Compound & Space group & Functional & Remark & Result \\
\hline
Co2SiO4 & Pnma & r2SCAN+U & - & net magnetic moment μ 0.00 μB per atom \\
Li$_{2}$V$_{2}$F$_{7}$ & P-1, no. 2 & r2SCAN+U & Some of its fitted couplings may be false, so none of these values can be relied on & Curie–Weiss temperature 53 K \\
Mg$_{4}$TaRh$_{5}$ & P4/mmm, no. 123 & r²SCAN & - & intensity reflection coefficient at 450 nm 49 %; intensity reflection coefficient at 550 nm 52 %; intensity reflection coefficient at 633 nm 54 %; intensity reflection coefficient at 650 nm 56 % \\
ordered Hf$_{0.125}$Zr$_{0.875}$ (30-31) surface & P-6m2, no. 187 & r²SCAN & - & E$_{surf}$ 1.81 J/m^2 \\